compound, space group, functional, (1/ρ)(dρ/dT) at 300 K [% per K], specific electrical resistance at 77 K [uOhm cm], resistivity of a 8 nm nanowire along the most favorable of the three axes at 300 K [uOhm cm], electronic mean free path λ at T = 300 K weighted by contribution to the current [nm], Drude lifetime τ_D at T = 300 K [fs], Wiedemann–Franz estimate of κ_e at T = 300 K [W m-1 K-1]
Ca2Pt2Cd, Immm, PBEsol + spin-orbit coupling, 0.35, 2.4, 21, 14, 19, 59